Calculated properties

Task: estimate the rVV10 result for C10H6Ga2F4N4 (C2/m) (+3% uniaxial strain along [001]).
Answer: calculated minimum direct energy gap 3.770 eV

Task: estimate the GW (G₀W₀@HSE06) result for triclinic C3H5NTe2 (P-1) (under 1 GPa).
Answer: calculated minimum direct energy gap 3.828 eV

Task: estimate the r2SCAN0 result for tetragonal ordered Hg0.5Cd0.5Se0.5Te0.5 (P-4m2).
Answer: calculated minimum direct energy gap 1.305 eV

Task: estimate the TASK result for tetragonal O2TeY2 (I4/mmm) (under 2.5 GPa).
Answer: calculated minimum direct energy gap 3.639 eV

Q: What does rVV10 give for GaSeCl (P21/m) (on the lattice of GaSCl)?
A: The calculated minimum direct energy gap is 2.257 eV.

Task: estimate the r2SCAN+D3(BJ)-ATM result for rhombohedral ordered In0.25Ga0.5Al0.25As (R3m) (keeping the InGa2AlP4 lattice).
Answer: calculated minimum direct energy gap 1.294 eV

Experimentally, AlSb (zincblende, F-43m) has a smallest direct gap of 2.3 eV (295 K, critical point E0, electroreflectance).
Q: What does HSE06 give for wurtzite AlSb (P63mc)?
A: The calculated minimum direct energy gap is 1.622 eV.

Task: estimate the LDA result for tetragonal Bi2O2Se (I4/mmm) ((100)-plane biaxial strain: +1%).
Answer: calculated minimum direct energy gap 1.249 eV

In the lab, Sb2S3 (Pnma) shows a smallest direct gap of 1.72 eV (single crystal, direct, optical absorption).
Task: estimate the r2SCAN result for Sb2S3 (Fdd2) (remark: doubtful: it relaxed to a cell whose proportions differ from the given one's by over 8%).
Answer: calculated minimum direct energy gap 1.439 eV

Task: estimate the rMS-RPBEl result for orthorhombic ordered Al0.25Sc0.25In0.5N (Cmmm).
Answer: calculated minimum direct energy gap 0.949 eV

Task: estimate the LDA result for trigonal ordered MoSe0.25Te1.75 (P3m1).
Answer: calculated minimum direct energy gap 0.775 eV

Q: What does HSE06 give for monoclinic vanadium molybdenum oxide V2MoO8 (C2/m) (under 4 GPa)?
A: The calculated minimum direct energy gap is 1.911 eV.